{"compound": "Ag6Au2In", "space_group": "Immm", "method": "SOGGA", "electronic density of states near the Fermi level (within about 0.2 eV) [states/eV per atom]": 0.276}
{"compound": "tetragonal CuMo4Nb3", "space_group": "I4/mmm", "method": "HSE12", "electronic density of states near the Fermi level (within about 0.2 eV) [states/eV per atom]": 0.691}